DFT results

Compound; Symmetry; Method; Volume of the conventional unit cell [Å³]; Number of atoms in the cell
cubic NaWO3; Pm-3m, #221; r²SCAN+rVV10; 57.90; 5